According to r2SCAN, ordered RbAuSe$_{0.5}$Te$_{0.25}$S$_{0.25}$ [Imm2] has a unit cell volume (24 atoms) of 808.4 Å³.

At the HSE06 level, Cu1 Mn3 Pt4 [P4/mmm] (remark: not the ground state; doubtful: it relaxed to a cell whose proportions differ from the given one's by over 8%) shows a unit-cell volume (Z = 1) of 118.9 Å³.